Calculated properties

Mo4W [C2/m, #12]
functional: PET-OMAD-S (machine-learned potential)
unit-cell volume: 154.1 Å³
number of atoms in the cell: 10

LiAlC2O6 [P-31c, #163]
functional: r²SCAN
unit cell volume: 177.4 Å³
number of formula units Z: 2
volume per atom: 8.870 Å³

rock-salt rubidium chloride [Fm-3m, #225]
functional: PBE+D4
unit cell volume (8 atoms): 293.5 Å³
volume per atom: 36.69 Å³

NbScSr4Se8 [C2/m, #12]
functional: PET-MAD-S 1.6 (machine-learned potential)
unit cell volume (28 atoms): 808.0 Å³

SnPt2Sc2Te [I-42d, #122]
functional: PBE
unit cell volume (Z = 4): 529.7 Å³
volume per atom: 22.07 Å³

Sn2Si4C3Ge3 [Cm, #8]
functional: r²SCAN
cell volume V (Z = 2): 410.4 Å³

TaNb2Pd6Al3 [Cmmm]
functional: HISS+SOC
unit cell volume: 358.9 Å³
number of atoms in the cell: 24
volume per atom: 14.95 Å³

AlCoTh [P-62m, #189]
functional: r²SCAN
cell volume V: 169.0 Å³
number of atoms in the cell: 9
volume per atom: 18.78 Å³

KIrS2O8 [C2/m, #12]
functional: r²SCAN
unit cell volume (24 atoms): 326.2 Å³

RhPdIn2 [P4/mmm]
functional: r²SCAN
unit cell volume: 67.80 Å³
number of atoms in the cell: 4
volume per atom: 16.95 Å³

GaNbO4 [P2/c]
functional: MACE-MPA-0 (machine-learned potential)
unit cell volume: 133.4 Å³
number of atoms in the cell: 12

Ag2NiBa8 [C2/m, #12]
functional: r2SCAN+rVV10
unit cell volume (22 atoms): 1086 Å³

Au3Tm [Pmmn, #59]
functional: rVV10
volume of the conventional unit cell (8 atoms): 161.8 Å³

NbTiO4 [Cmmm, #65]
functional: PBEsol
unit cell volume: 132.1 Å³
number of atoms in the cell: 12

Au2LaSrP2 [P-3m1, #164]
functional: LDA
unit cell volume (6 atoms): 130.0 Å³

UGeS [I4/mmm, #139]
functional: PBEsol
cell volume: 222.9 Å³
number of atoms in the cell: 12